First-principles data

1. cubic AgNiMg2 (Fm-3m): GGA-PBEsol cell volume V 250.7 Å³, number of atoms in the cell 16, volume per atom 15.67 Å³
2. rhombohedral Co4P4Se3S (R3): HSE06 hybrid DFT cell volume V (hexagonal axes) 503.7 Å³, number of formula units Z 3
3. Al7Ti8SbN16 (P-1): r2SCAN meta-GGA cell volume V (Z = 1) 294.4 Å³
4. cubic lanthanum aluminate (Pm-3m): HSE06 hybrid DFT cell volume V 53.85 Å³, number of atoms in the cell 5, volume per atom 10.77 Å³
5. rhombohedral Zr19Te20 (R3m): GGA-PBEsol cell volume V (hexagonal axes, 117 atoms) 2771 Å³
6. hexagonal Ag3Sb (P6_3/mmc): r2SCAN+rVV10 cell volume V 152.8 Å³, number of atoms in the cell 8, volume per atom 19.10 Å³
7. CdSnSCl2 (Cmcm): r2SCAN+rVV10 cell volume V (20 atoms) 492.8 Å³
8. rhombohedral Lu2OH2I2 (R3m): r2SCAN+D3 cell volume V (hexagonal axes) 395.6 Å³, number of formula units Z 3, volume per atom 18.84 Å³